Computed values

| Formula | Symmetry | Functional | Result |
|---|---|---|---|
| Y2RhCu | Fm-3m | r2SCAN | plasma energy 5.49 eV; rms Fermi velocity ⟨v_F²⟩^(1/2) 6.18 ×10⁵ m/s; resistivity–mean free path product (ρλ) 10.5 ×10⁻¹⁶ Ω m² |
| Ga<sub>2</sub>PdY<sub>2</sub> | P4/mbm | r2SCAN | plasma energy 3.28 eV; rms Fermi velocity ⟨v_F²⟩^(1/2) 3.85 ×10⁵ m/s; resistivity–mean free path product (ρλ) 18.6 ×10⁻¹⁶ Ω m²; smallest principal plasma frequency 2.62 eV; highest plasma frequency ω<sub>p</sub> in any direction 4.30 eV; ρλ product along the best axis 10.5 ×10⁻¹⁶ Ω m² |
| Cu6NbWTe8 | P-4m2 | r2SCAN+rVV10 | plasma energy 1.14 eV; rms Fermi velocity ⟨v_F²⟩^(1/2) 1.96 ×10⁵ m/s; resistivity–mean free path product (ρλ) 80.6 ×10⁻¹⁶ Ω m²; smallest principal plasma frequency 1.04 eV; highest plasma frequency ω<sub>p</sub> in any direction 1.34 eV; ρλ product along the best axis 61.6 ×10⁻¹⁶ Ω m² |
| As<sub>3</sub>PSc<sub>8</sub>Se<sub>4</sub> | R-3m | r2SCAN | plasma energy 4.18 eV; rms Fermi velocity ⟨v_F²⟩^(1/2) 5.66 ×10⁵ m/s; resistivity–mean free path product (ρλ) 16.7 ×10⁻¹⁶ Ω m²; smallest principal plasma frequency 3.61 eV; highest plasma frequency ω<sub>p</sub> in any direction 4.43 eV; ρλ product along the best axis 14.9 ×10⁻¹⁶ Ω m² |
| Co<sub>4</sub>PtTi | F-43m | r2SCAN | plasma energy 3.50 eV; rms Fermi velocity ⟨v_F²⟩^(1/2) 2.32 ×10⁵ m/s; resistivity–mean free path product (ρλ) 12.0 ×10⁻¹⁶ Ω m²; spin polarization P of the electric current 40 % |
| AgIr<sub>5</sub>Sc<sub>6</sub> | Immm | r2SCAN | plasma energy 3.79 eV; rms Fermi velocity ⟨v_F²⟩^(1/2) 5.00 ×10⁵ m/s; resistivity–mean free path product (ρλ) 18.0 ×10⁻¹⁶ Ω m²; smallest principal plasma frequency 2.83 eV; highest plasma frequency ω<sub>p</sub> in any direction 4.24 eV; ρλ product along the best axis 14.9 ×10⁻¹⁶ Ω m² |
| Ga<sub>9</sub>Ni<sub>3</sub>Sc<sub>2</sub> | C2/c | r2SCAN | plasma energy 2.19 eV; rms Fermi velocity ⟨v_F²⟩^(1/2) 2.33 ×10⁵ m/s; resistivity–mean free path product (ρλ) 26.3 ×10⁻¹⁶ Ω m²; smallest principal plasma frequency 2.08 eV; highest plasma frequency ω<sub>p</sub> in any direction 2.28 eV; ρλ product along the best axis 23.6 ×10⁻¹⁶ Ω m² |
| PtSi<sub>2</sub>Sr | R-3m | r2SCAN | plasma energy 4.62 eV; rms Fermi velocity ⟨v_F²⟩^(1/2) 7.96 ×10⁵ m/s; resistivity–mean free path product (ρλ) 18.6 ×10⁻¹⁶ Ω m²; smallest principal plasma frequency 3.33 eV; highest plasma frequency ω<sub>p</sub> in any direction 5.15 eV; ρλ product along the best axis 15.1 ×10⁻¹⁶ Ω m² |
| filled skutterudite Fe<sub>4</sub>LaP<sub>12</sub> | - | r2SCAN | plasma energy 1.63 eV; rms Fermi velocity ⟨v_F²⟩^(1/2) 1.71 ×10⁵ m/s; resistivity–mean free path product (ρλ) 36.6 ×10⁻¹⁶ Ω m² |
| Ga<sub>4</sub>NiSr<sub>2</sub>Zn<sub>3</sub> | P-4m2 | r2SCAN | plasma energy 5.25 eV; rms Fermi velocity ⟨v_F²⟩^(1/2) 6.69 ×10⁵ m/s; resistivity–mean free path product (ρλ) 12.6 ×10⁻¹⁶ Ω m²; smallest principal plasma frequency 3.65 eV; highest plasma frequency ω<sub>p</sub> in any direction 5.89 eV; ρλ product along the best axis 9.92 ×10⁻¹⁶ Ω m² |
| Cr<sub>3</sub>GaN<sub>2</sub> | Cmcm | r2SCAN | plasma energy 2.42 eV; rms Fermi velocity ⟨v_F²⟩^(1/2) 2.72 ×10⁵ m/s; resistivity–mean free path product (ρλ) 26.3 ×10⁻¹⁶ Ω m²; smallest principal plasma frequency 1.31 eV; highest plasma frequency ω<sub>p</sub> in any direction 3.37 eV; ρλ product along the best axis 15.7 ×10⁻¹⁶ Ω m² |
| B<sub>2</sub>Ir<sub>2</sub>NpRh | Cmmm | r2SCAN | plasma energy 3.93 eV; rms Fermi velocity ⟨v_F²⟩^(1/2) 4.46 ×10⁵ m/s; resistivity–mean free path product (ρλ) 15.3 ×10⁻¹⁶ Ω m²; smallest principal plasma frequency 2.70 eV; highest plasma frequency ω<sub>p</sub> in any direction 5.28 eV; ρλ product along the best axis 8.67 ×10⁻¹⁶ Ω m² |